Simulation summary

Calculations on Sr3Ga3Ge2TaO14 (P321) (at 600 K) with r2SCAN yield a κ_L along a of 1.1 W m-1 K-1, a lattice contribution to the b-axis thermal conductivity of 1.1 W m-1 K-1 and a κ_L,c of 1.3 W m-1 K-1.
With r2SCAN+rVV10, we obtain for GeSi2Se6 (C2/c) (at 600 K) a lattice thermal conductivity κ_L of 0.94 W m-1 K-1, an isotope-pure lattice thermal conductivity (LTC) of 0.95 W m-1 K-1, a κ_ph with boundary scattering for 100 nm grains of 0.79 W m-1 K-1, a phonon thermal diffusivity of 0.61 mm²/s, an isochoric heat capacity Cv of 1.55 MJ/(m³ K) and a specific-heat-weighted anharmonic phonon linewidth in percent of frequency of 3.6.
With r2SCAN, we obtain for Sc4N2Se3 (C2/m) (at 600 K) a κ_L along a of 2.1 W m-1 K-1, a lattice contribution to the b-axis thermal conductivity of 3.2 W m-1 K-1 and a κ_L,c of 2.4 W m-1 K-1.
Calculations on defect chalcopyrite CdAl2S4 (I-4) (at 600 K) with r2SCAN yield a κ_L along a of 3.1 W m-1 K-1, a lattice contribution to the b-axis thermal conductivity of 3.1 W m-1 K-1 and a κ_L,c of 3.0 W m-1 K-1.
Calculations on Ni2PdF6 (P-31m) (at 600 K) with r2SCAN+U yield a κ_L along a of 4.8 W m-1 K-1, a lattice contribution to the b-axis thermal conductivity of 4.8 W m-1 K-1 and a κ_L,c of 3.9 W m-1 K-1.
With r2SCAN, we obtain for double perovskite LiLa2TaO6 (at 300 K) a κ_L along a of 2.3 W m-1 K-1, a lattice contribution to the b-axis thermal conductivity of 1.7 W m-1 K-1 and a κ_L,c of 2.3 W m-1 K-1.
With r2SCAN, we obtain for Ca6MnN5 (P63/mcm) (at 600 K) a κ_L along a of 2.5 W m-1 K-1, a lattice contribution to the b-axis thermal conductivity of 2.5 W m-1 K-1 and a κ_L,c of 2.8 W m-1 K-1.
With r2SCAN+rVV10, we obtain for Ge3AsP2 (C2/m) (at 600 K) a lattice thermal conductivity κ_L of 9.2 W m-1 K-1, an isotope-pure lattice thermal conductivity (LTC) of 9.6 W m-1 K-1, a κ_ph with boundary scattering for 100 nm grains of 5.4 W m-1 K-1, a phonon thermal diffusivity of 5.1 mm²/s, an isochoric heat capacity Cv of 1.81 MJ/(m³ K) and a specific-heat-weighted anharmonic phonon linewidth in percent of frequency of 0.92.
With r2SCAN+U, we obtain for Co2SiO4 (Pnma) (at 600 K) a lattice thermal conductivity κ_L of 3.1 W m-1 K-1, an isotope-pure lattice thermal conductivity (LTC) of 3.2 W m-1 K-1, a κ_ph with boundary scattering for 100 nm grains of 2.7 W m-1 K-1, a phonon thermal diffusivity of 0.89 mm²/s, an isochoric heat capacity Cv of 3.52 MJ/(m³ K) and a specific-heat-weighted anharmonic phonon linewidth in percent of frequency of 4.5.
With r2SCAN, we obtain for CeCuH4 (Ama2) (at 300 K) (remark: metallic, and in good metals electrons carry most of the heat; the lattice part leaves out scattering by electrons, so may be too high) a κ_L along a of 9.6 W m-1 K-1, a lattice contribution to the b-axis thermal conductivity of 11 W m-1 K-1 and a κ_L,c of 11 W m-1 K-1.
Calculations on LiGe2N3 (Cmc21) (at 300 K) with r2SCAN yield a lattice thermal conductivity κ_L of 53 W m-1 K-1, an isotope-pure lattice thermal conductivity (LTC) of 59 W m-1 K-1, a κ_ph with boundary scattering for 100 nm grains of 20 W m-1 K-1, a phonon thermal diffusivity of 21 mm²/s, an isochoric heat capacity Cv of 2.52 MJ/(m³ K) and a specific-heat-weighted anharmonic phonon linewidth in percent of frequency of 0.44.
Calculations on CsDyZnSe3 (Cmcm) (at 300 K) with r2SCAN+rVV10 yield a lattice thermal conductivity κ_L of 1.5 W m-1 K-1, an isotope-pure lattice thermal conductivity (LTC) of 1.6 W m-1 K-1, a κ_ph with boundary scattering for 100 nm grains of 1.2 W m-1 K-1, a phonon thermal diffusivity of 1.1 mm²/s, an isochoric heat capacity Cv of 1.36 MJ/(m³ K) and a specific-heat-weighted anharmonic phonon linewidth in percent of frequency of 1.9.
With r2SCAN+rVV10, we obtain for In4GeSb2Te (I-42m) (at 300 K) a κ_L along a of 6.3 W m-1 K-1, a lattice contribution to the b-axis thermal conductivity of 6.3 W m-1 K-1 and a κ_L,c of 5.6 W m-1 K-1.
With r2SCAN+U, we obtain for MgV2O2F6 (P1) (at 300 K) a κ_L along a of 3.7 W m-1 K-1, a lattice contribution to the b-axis thermal conductivity of 4.1 W m-1 K-1 and a κ_L,c of 2.6 W m-1 K-1.
With r2SCAN, we obtain for Ac2BiIrO8 (P-1) (at 300 K) a κ_L along a of 3.8 W m-1 K-1, a lattice contribution to the b-axis thermal conductivity of 6.4 W m-1 K-1 and a κ_L,c of 8.5 W m-1 K-1.
Calculations on PSe (C2/m) (at 600 K) with r2SCAN+rVV10 yield a lattice thermal conductivity κ_L of 2.2 W m-1 K-1, an isotope-pure lattice thermal conductivity (LTC) of 2.2 W m-1 K-1, a κ_ph with boundary scattering for 100 nm grains of 1.9 W m-1 K-1, a phonon thermal diffusivity of 1.3 mm²/s, an isochoric heat capacity Cv of 1.61 MJ/(m³ K) and a specific-heat-weighted anharmonic phonon linewidth in percent of frequency of 4.7.